Computed values

Calculations on pyrite-type As₂Pd with r2SCAN yield a bulk resistivity at room temperature of 25 μΩ cm.
With AM05, we obtain for tetragonal BaMg₂Ni₃ [P4/mmm, no. 123] (remark: doubtful: it includes the strain energy of another functional's geometry) an enthalpy of formation of 0.1 eV per atom.
With r2SCAN, we obtain for orthorhombic MgPb₃S₂Se₂ [Pmm2, no. 25] a volume per atom of 26 Å3/atom.
Calculations on orthorhombic AuGe₂La₃ [Pnma, no. 62] with r2SCAN yield an average partial charge on lanthanum by Bader partitioning of 1.34 e, an average partial charge on gold by Bader partitioning of -1.23 e and an average partial charge on germanium by Bader partitioning of -1.39 e.
Calculations on rhombohedral IrPt₂Sn₄ [R3̄m, no. 166] with HSEsol yield a density of electronic states g(E) within roughly 0.2 eV on either side of the Fermi level of 0.284 states/eV per atom.
Calculations on trigonal La₈Mg₂P₃S₆ [P3̄m1, no. 164] with r2SCAN+rVV10 yield a magnetic moment of 0.0 μ_B/atom.
Calculations on orthorhombic Cs₄NiP₃PdSb [Imm2, no. 44] with r2SCAN yield a mass per unit volume of 4.50 g/cm³, an energy relative to competing phases of 31 meV/atom and a cohesive energy of 3.02 eV per atom.
Calculations on CrTaF6 [Fm-3m] with r2SCAN+U yield a distance to the convex hull of 164 meV/atom, a mass per unit volume of 3.84 g/cm³ and a DFT+SOC formation energy of -2.984 eV per atom.
With r2SCAN, we obtain for orthorhombic B₁₆Co₃Er₄ [Pmm2, no. 25] (remark: 4f moments left out) a magnetic moment of 0.0 μ_B/atom.
With r2SCAN+U, we obtain for monoclinic BaMnO₈P₂ [C2/m, no. 12] (at 600 K) a median free path ℓ of the phonons that carry heat of 1.6 nm, a median speed of heat-carrying phonons of 2.5 km s⁻¹ and a median heat-carrier lifetime of 0.60 ps.
Calculations on monoclinic Ba₄CuPd₂ [Cm, no. 8] with r2SCAN yield a Ba 5p orbital occupancy per atom of 6.0, an occupied Ba 5p band center relative to the Fermi level of -14.22 eV, a Pd 4d orbital occupancy per atom of 9.7, an occupied Pd 4d band center relative to the Fermi level of -2.72 eV, a Cu 3d orbital occupancy per atom of 9.9 and an occupied Cu 3d band center relative to the Fermi level of -2.71 eV.
Calculations on tetragonal O₆Pb₂SnZr [P4/mmm, no. 123] with r2SCAN yield a volume per atom of 14 Å3/atom.